r2SCAN gives Y3NiRh2 (space group P4/mmm) a convex hull distance ΔE_hull of 24 meV/atom, an atomisation energy per atom of 5.33 eV/atom, a density of states at the Fermi level of 0.53 per eV per atom, a bare Sommerfeld coefficient of 7.44 mJ/(mol K²) and a ρ of 7.47 g/cc.
PBEsol+DMFT gives VCrMnGe (space group F-43m) (-1.2% uniaxial strain along [110]) a γ of 17.324 mJ/(mol K²).
r²SCAN+U gives rhombohedral Mg2FePtO6 (space group R3) a convex hull distance ΔE_hull of 59 meV/atom, a density of states at the Fermi level of 0.36 per eV per atom, a bare Sommerfeld coefficient of 8.6 mJ/(mol K²), a ρ of 6.28 g/cc and a spin-orbit-corrected formation energy per atom of -1.847 eV/atom.
r2SCAN predicts that tetragonal Mg2Ga9Al (space group P4/mmm) has a convex hull distance ΔE_hull of 95 meV/atom, an atomisation energy per atom of 2.70 eV/atom, a density of states at the Fermi level of 0.34 per eV per atom, a bare Sommerfeld coefficient of 9.7 mJ/(mol K²) and a ρ of 5.52 g/cc.
r2SCAN predicts that tetragonal Sr2Ir4GaSn3 (space group P-4m2) has a convex hull distance ΔE_hull of 23 meV/atom, an atomisation energy per atom of 5.01 eV/atom, a density of states at the Fermi level of 0.42 per eV per atom, a bare Sommerfeld coefficient of 10.0 mJ/(mol K²), a ρ of 10.59 g/cc and a spin-orbit-corrected formation energy per atom of -0.517 eV/atom.
PBEsol+DMFT predicts that TiNbWAl (space group Cmm2) has a γ of 6.128 mJ/(mol K²).
PBEsol+DMFT predicts that Ta5NbRh2 (space group P-4m2) has a γ of 9.784 mJ/(mol K²).
PBEsol+DMFT predicts that MgMoCu2 (space group P4/mmm) has a γ of 4.260 mJ/(mol K²).